Simulation summary

When CuGaPdPt (#119) is calculated with DFT (r2SCAN), the unit cell volume (Z = 2) is 110.4 Å³.